First-principles data

Calculations on Cu4Br3Cl (P-43m) (ion: Cu, by: vacancy) with the learned potential PET-MAD (on structures that it relaxed and DFT didn't) yield a MLIP energy barrier for copper migration via the vacancy mechanism of 0.07 eV and a Cu vacancy migration barrier for 3D diffusion (machine-learning potential) of 0.07 eV.